Computed values

P-3m1 Ba5Ta4O15(0001) on Pnma LaYO3(110)
functional: r2SCAN+rVV10 with HSE06 band edges
valence-band offset (Ba$_5$Ta$_4$O$_{15}$ minus LaYO$_3$): -1.03 eV
conduction-band offset (Ba$_5$Ta$_4$O$_{15}$ minus LaYO$_3$): -3.04 eV

NaCl(100) [Fm$\bar{3}$m] on a CuInSe$_2$(110) [I$\bar{4}$2d] substrate
functional: r2SCAN+rVV10 with HSE06 band edges
valence-band offset (NaCl minus CuInSe$_2$): -3.37 eV
conduction-band offset (NaCl minus CuInSe$_2$): 2.57 eV

InGaAs$_2$(112) [P$\bar{4}$m2] [zincblende (110)] on an AlInAs$_2$(100) [P$\bar{4}$m2] [zincblende (110)] substrate, coincidence cell 3
functional: r2SCAN+rVV10 with HSE06 band edges
remark: not checked against measurements
valence-band offset (InGaAs$_2$ minus AlInAs$_2$): 0.28 eV
conduction-band offset (InGaAs$_2$ minus AlInAs$_2$): -0.56 eV

SrBi$_2$Ta$_2$O$_9$(100) [Cmc2$_1$] on a BiOCl(001) [P4/nmm] substrate
functional: r2SCAN+rVV10 with HSE06 band edges
valence-band offset (SrBi$_2$Ta$_2$O$_9$ minus BiOCl): 0.30 eV

GaS(0001) [P6$_3$/mmc] on an InSe(0001) [P$\bar{6}$m2] substrate
functional: r2SCAN+rVV10 with HSE06 band edges
valence-band offset (GaS minus InSe): -0.400 eV
conduction-band offset (GaS minus InSe): 0.776 eV

CaF$_2$(110) [Fm$\bar{3}$m] on a SrTiO$_3$(110) [Pm$\bar{3}$m] substrate
functional: r2SCAN+rVV10 with HSE06 band edges
valence-band offset (CaF$_2$ minus SrTiO$_3$): -3.03 eV
conduction-band offset (CaF$_2$ minus SrTiO$_3$): 3.12 eV

HfO$_2$(10$\bar{1}$) [P2$_1$/c] on a BN(0001) [P6$_3$/mmc] substrate
functional: r2SCAN+rVV10 with HSE06 band edges
valence-band offset (HfO$_2$ minus BN): -1.07 eV
conduction-band offset (HfO$_2$ minus BN): -0.92 eV

I-42d ZnGeAs2(100) on F-43m AlP(100), fit 2
functional: r2SCAN+rVV10 with dielectric-dependent hybrid r2SCAN band edges
remark: not checked against measurements
valence-band offset (ZnGeAs$_2$ minus AlP): 1.28 eV
conduction-band offset (ZnGeAs$_2$ minus AlP): -0.29 eV

Mg$_2$SiO$_4$(010) [Pnma] on an Al$_2$O$_3$(01$\bar{1}$2) [R$\bar{3}$c] substrate
functional: r2SCAN+rVV10 with HSE06 band edges
valence-band offset (Mg$_2$SiO$_4$ minus Al$_2$O$_3$): 0.390 eV
conduction-band offset (Mg$_2$SiO$_4$ minus Al$_2$O$_3$): -1.02 eV

R-3m Ba3As2O8(0001) on R-3m Bi2Se3(0001)
functional: r2SCAN+rVV10 with HSE06 band edges
valence-band offset (Ba$_3$As$_2$O$_8$ minus Bi$_2$Se$_3$): 0.10 eV

NbBO$_4$(110) [I4$_1$/amd] on a Si$_3$Ge(210) [P$\bar{4}$m2] [diamond structure (310)] substrate
functional: r2SCAN+rVV10 with HSE06 band edges
valence-band offset (NbBO$_4$ minus Si$_3$Ge): -3.55 eV
conduction-band offset (NbBO$_4$ minus Si$_3$Ge): -0.0719 eV

CdSiAs$_2$(110) [I$\bar{4}$2d] on a La$_2$O$_2$S(01$\bar{1}$1) [P$\bar{3}$m1] substrate
functional: r2SCAN+rVV10 with HSE06 band edges
valence-band offset (CdSiAs$_2$ minus La$_2$O$_2$S): 1.74 eV
conduction-band offset (CdSiAs$_2$ minus La$_2$O$_2$S): -0.89 eV

Cs$_2$HgO$_2$(001) [I4/mmm] on a SrTiO$_3$(100) [Pm$\bar{3}$m] substrate
functional: r2SCAN+rVV10 with HSE06 band edges
valence-band offset (Cs$_2$HgO$_2$ minus SrTiO$_3$): 2.45 eV
conduction-band offset (Cs$_2$HgO$_2$ minus SrTiO$_3$): 2.53 eV

AgInS$_2$(110) [I$\bar{4}$2d] on a Ge(110) [Fd$\bar{3}$m] substrate
functional: r2SCAN+rVV10
remark: not checked against measurements
valence-band offset (AgInS$_2$ minus Ge): -1.12 eV
conduction-band offset (AgInS$_2$ minus Ge): -0.70 eV

AlN(10$\bar{1}$0) [P6$_3$mc] on a BaS$_3$(001) [P$\bar{4}$2$_1$m] substrate
functional: r2SCAN+rVV10 with HSE06 band edges
valence-band offset (AlN minus BaS$_3$): -1.09 eV
conduction-band offset (AlN minus BaS$_3$): 2.11 eV

SrAu$_2$O$_4$(112) [I4$_1$/a] on an InGaSb$_2$(100) [P$\bar{4}$m2] [zincblende (110)] substrate
functional: r2SCAN+rVV10 with HSE06 band edges
valence-band offset (SrAu$_2$O$_4$ minus InGaSb$_2$): -2.33 eV
conduction-band offset (SrAu$_2$O$_4$ minus InGaSb$_2$): 0.68 eV

CuInTe$_2$(103) [I$\bar{4}$2d] on a CuGaTe$_2$(103) [I$\bar{4}$2d] substrate, coincidence cell 2
functional: r2SCAN+rVV10 with HSE06 band edges
remark: not checked against measurements
valence-band offset (CuInTe$_2$ minus CuGaTe$_2$): -0.04 eV
conduction-band offset (CuInTe$_2$ minus CuGaTe$_2$): -0.41 eV

Ga$_2$O$_3$(0001) [R$\bar{3}$c] on a Bi$_2$GeTe$_4$(0001) [R$\bar{3}$m] substrate
functional: r2SCAN+rVV10 with HSE06 band edges
valence-band offset (Ga$_2$O$_3$ minus Bi$_2$GeTe$_4$): -2.16 eV
conduction-band offset (Ga$_2$O$_3$ minus Bi$_2$GeTe$_4$): 2.13 eV

ZrCl$_2$(0001) [R3m] on a ZnO(11$\bar{2}$0) [P6$_3$mc] substrate, coincidence cell 3
functional: r2SCAN+rVV10 with HSE06 band edges
valence-band offset (ZrCl$_2$ minus ZnO): 2.51 eV
conduction-band offset (ZrCl$_2$ minus ZnO): 1.35 eV

SiGe(110) [F$\bar{4}$3m] on a Ba$_4$Ta$_2$O$_9$(0001) [P6$_3$/m] substrate
functional: r2SCAN+rVV10 with HSE06 band edges
valence-band offset (SiGe minus Ba$_4$Ta$_2$O$_9$): 3.16 eV
conduction-band offset (SiGe minus Ba$_4$Ta$_2$O$_9$): -1.43 eV

P-3m1 HfS2(0001) on P3121 Se(10-10)
functional: r2SCAN+rVV10 with HSE06 band edges
valence-band offset (HfS$_2$ minus Se): -1.49 eV
conduction-band offset (HfS$_2$ minus Se): -1.22 eV

InSb(110) [F$\bar{4}$3m] on an InGaSb$_2$(112) [P$\bar{4}$m2] [zincblende (110)] substrate, coincidence cell 2
functional: HSE06
remark: not checked against measurements
valence-band offset (InSb minus InGaSb$_2$): -0.07 eV
conduction-band offset (InSb minus InGaSb$_2$): -0.10 eV

KH(100) [Fm$\bar{3}$m] on a Si(100) [Fd$\bar{3}$m] substrate, coincidence cell 3
functional: r2SCAN+rVV10 with HSE06 band edges
valence-band offset (KH minus Si): -0.925 eV
conduction-band offset (KH minus Si): 2.47 eV

BiOCl(001) [P4/nmm] on a Ca$_3$Ti$_2$O$_7$(100) [Cmc2$_1$] substrate
functional: r2SCAN+rVV10 with HSE06 band edges
valence-band offset (BiOCl minus Ca$_3$Ti$_2$O$_7$): -2.67 eV